Computed values

We ran HSE06+D3 on C12Cl8N4S2 (space group C2/m) (at 3 GPa) and found that its largest N–ligand distance in the first coordination shell is 1.443 Å and its volumetric strain is -16.33 %. We ran r²SCAN+rVV10 on Bi2Pd2K (space group C2/m, #12) and found that its Fermi-level DOS projected onto Pd 4d orbitals (per eV per Pd atom) is 0.32, its Fermi-level DOS projected onto Bi 6s orbitals (per eV per Bi atom) is 0.038 and its Fermi-level DOS projected onto Bi 6p orbitals (per eV per Bi atom) is 0.74. When AlCrLa3S7 (space group P6_3, #173) is calculated with PBEsol+DMFT, the long-time d-shell moment in the paramagnet (maximum over sites) is 3.848 μ_B and the max. d-shell μ_inst is 3.980 μ_B. When the (101) surface of BaLaCuS3 (space group Pnma) (ending in Cu over S and S) is calculated with r²SCAN, the offset of occupied surface levels above the VB edge is 0.22 eV and the tensile surface stress τ averaged over in-plane directions is 1.1 N/m.